1. ZrTe₅ (Cmcm): r2SCAN+rVV10 S_vib at 50 K 51.0 J/(mol K), S_vib at 100 K 119.4 J/(mol K), S_vib at 200 K 210.6 J/(mol K), S_vib at 298 K 267.6 J/(mol K), S_vib at 600 K 370.2 J/(mol K), S_vib at 1000 K 446.4 J/(mol K) [measured: standard entropy 265.7 J/(mol K) (298.15 K)]